Computed values

Compound & Symmetry & System & Theory & Remark & Result & experimental value \\
\hline
MgIn$_2$Se$_2$S$_2$ & No. 166 & (0001) facet, Se termination above In, from the bulk band edges & r²SCAN+rVV10 & - & surface ionization energy 6.01 eV & - \\
C$_{10}$H$_{12}$Br$_{10}$S$_8$ & No. 2 & (121) facet, H termination above H and C$_3$H$_2$S$_4$Br$_4$, from the bulk band edges & r²SCAN+rVV10 & - & surface ionization energy 5.57 eV & - \\
barium indium arsenide BaIn$_2$As$_2$ & No. 10 & (001) facet, In termination above As, from the bulk band edges & HSE06 hybrid DFT & - & surface ionization energy 3.70 eV & - \\
corundum-type In$_2$O$_3$ & No. 167 & (10-11) facet, O termination above In, from the bulk band edges & r2SCAN meta-GGA & - & surface ionization energy 7.24 eV & In2O3 (Ia-3): surface ionisation energy = 8.15 eV \\
rubidium neodymium tantalum oxide RbNdTa$_2$O$_7$ & No. 123 & (100) facet, Ta$_2$O$_5$ termination above RbNdO$_2$, from the bulk band edges & HSE06 hybrid DFT & 4f levels left out & surface ionization energy 6.76 eV & - \\
cobalt scandium iodide CoSc$_7$I$_{12}$ & No. 148 & (11-20) facet, I termination above I, I and Sc, from the bulk band edges & r²SCAN+rVV10 & - & surface ionization energy 4.52 eV & - \\
strontium nickel ruthenium oxide SrNiRuO$_6$ & No. 5 & (021) facet, O termination above O and Ni, from the bulk band edges & HSE06 hybrid DFT & - & surface ionization energy 7.11 eV & - \\
HfTeSe$_4$ & - & 2D form & DFT (PBEsol) & - & ionization potential 5.61 eV & - \\
ordered Hg$_{0.2}$Zn$_{0.8}$S$_{0.6}$Se$_{0.4}$ & No. 44 & (100) facet, 7.9 Å film & TASK & - & surface ionization energy 5.94 eV & - \\
NaBH$_3$ & No. 2 & (110) facet, 11.2 Å film & DFT-LDA & - & surface ionization energy 5.28 eV & - \\
La3NbO7 & Cmcm & (110) surface, ending in half a plane of O over 3 O, from the bulk band edges & HSE06 hybrid DFT & - & surface ionization energy 6.93 eV & - \\
ordered CuInSe$_{0.5}$S$_{1.5}$ & No. 5 & (110) facet, S termination above In, from the bulk band edges & HSE06 hybrid DFT & - & surface ionization energy 5.89 eV & - \\